O incorporated on the S sublattice (O$_{S}$) in Nb$_2$PS$_{10}$ (#18) (crystallographic site 4c, frac. coords. [0.19, 0.72, 0.07]) was studied in r2SCAN+rVV10 with HSE06 band edges, where its zero-phonon energy for electron capture at a centre of charge -1 equals 1.18 eV, its Franck–Condon relaxation energy on electron trapping by the -1 charge state equals 0.83 eV, its mean phonon energy ħω for electron capture at q = -1 equals 41 meV and its classical nonradiative multiphonon (NMP) barrier for electron capture in charge state -1 equals 0.04 eV.
MgSr$_3$Se$_2$S$_2$ (#99) (4/4 superlattice) was studied in PBEsol, where its effective mass of electrons equals 0.39 m₀.
AlWNbTi (#99) was studied in PET-MAD-S 1.6 (machine-learned potential), where its softest optical mode frequency at q = 0 (negative if unstable) equals 145.8 1/cm.
Within r2SCAN+rVV10, a (101) slab of La$_5$BaTe$_8$ (#82) (terminated by half a layer of Te, with La and Te beneath) is found to have a vacuum work function of 3.52 eV.
ordered Ga$_{0.2}$Al$_{0.8}$N (#82) was studied in r2SCAN (remark: doubtful), where its phonon thermal conductivity along the c-axis at room temperature equals 95.81 W m⁻¹ K⁻¹.
C10H8BrNO2 (P-1) was studied in r2SCAN+rVV10, where its E above hull equals 243 meV per atom, its E$_{coh}$ per atom equals 5.11 eV/atom and its ρ equals 1.86 g/cm3.
B3 MgTe (temperature: 300) was studied in r2SCAN, where its κ$_L$,c(300 K) from DFT (r2SCAN) + phonon BTE equals 18.16 W m⁻¹ K⁻¹.
Within r2SCAN, GaRh$_4$Sb (#63) is found to have an ε′(633 nm) of -2.8 and an ε$_2$ at 633 nm of 34.
TlHBr (#71) was studied in HSE06, where its theoretical band gap equals 3.16 eV.
Within r2SCAN+rVV10, amorphous Ta$_{0.95}$Si$_{0.05}$O$_{2.48}$ (remark: a learned potential made the glass; this method failed its lab check; its conductivities tend to be low) is found to have a k$_{AF}$ (T = 600 K) of 0.750 W m⁻¹ K⁻¹.
Within r2SCAN, YScFe10 (Pmmm) is found to have a cell volume per atom of 14.5 Å^3/atom.
Pa$_2$FePbO$_8$ (#82) was studied in r2SCAN, where its ΔE$_f$ equals -2.74 eV/atom.
KBa4Sr3Ir4Ta4O24 (P-43m) was studied in r2SCAN, where its ρ equals 8.73 g/cm3, its decomposition energy ΔE$_d$ (compound minus competing phases) equals 25 meV per atom, its E$_{coh}$ per atom equals 6.17 eV/atom and its D(E$_F$) equals 0.28 per eV per atom.
Ca$_4$N$_2$HBr (#166) was studied in r2SCAN + SOC, where its spin splitting ΔE$_{VB}$ equals 0.00 meV, its VB spin-splitting coefficient α equals 0.00 eV Å, its conduction-electron spin splitting equals 0.00 meV and its linear spin-splitting coefficient of the conduction band equals 0.00 eV Å.
AgGaO(SeO4) (C2/c) was studied in r2SCAN, where its effective mass of electrons equals 0.35 m₀.
amorphous As34S34Se32 was studied in r2SCAN+rVV10 (remark: a learned potential made the glass; this method failed its lab check; its conductivities tend to be low), where its Allen–Feldman (AF) thermal conductivity at room temperature equals 0.155 W m⁻¹ K⁻¹ and its thermal diffusivity (300 K) equals 0.112 mm²/s.